At the GGA-PBEsol level, B₆C (space group #166) shows a unit cell volume (hexagonal axes, 42 atoms) of 322.9 Å³ and a volume per atom of 7.688 Å³.
According to MS2, rubidium ytterbium sulfide (RbYbS₂) (space group #194) has a unit cell volume of 208.3 Å³, a number of atoms in the cell of 8 and a volume per atom of 26.03 Å³.
At the r²SCAN level, tantalum titanium molybdenum phosphide (TaTiMoP₃) (space group #146) shows a unit cell volume (hexagonal axes) of 272.8 Å³, a number of formula units Z of 3 and a volume per atom of 15.15 Å³.
According to SCAN+rVV10, TeS (space group #186) has a unit cell volume of 151.1 Å³ and a number of atoms in the cell of 4.
At the r2SCAN+rVV10 level, gallium molybdenum oxide (Ga₂MoO₆) (space group #13) shows a unit cell volume (72 atoms) of 798.5 Å³ and a volume per atom of 11.09 Å³.
At the GGA-PBEsol level, barium iron fluoride (Ba₂FeF₆) (space group #139) shows a unit cell volume (Z = 2) of 271.4 Å³.
At the r2SCAN+rVV10 level, mercury arsenide (HgAs₂) (space group #164) shows a unit cell volume of 80.64 Å³ and a number of formula units Z of 1.
At the GGA-PBEsol level, L12 FePd₃ shows a unit cell volume of 55.98 Å³ and a number of atoms in the cell of 4.